Cu2Pt3Ba [P6/mmm, No. 191]; HSEsol; unit cell volume (Z = 1) 105.4 Å³
cubic ZrN; DFT (PBEsol); unit cell volume 93.82 Å³; number of formula units Z 4
Cu4ZrMg2Ge [P4/mmm, No. 123]; rVV10; unit cell volume (8 atoms) 128.4 Å³; volume per atom 16.05 Å³
Sn3Ge3N8 [Pm, No. 6]; PET-OMAD-S (machine-learned potential); unit cell volume 198.5 Å³; number of formula units Z 1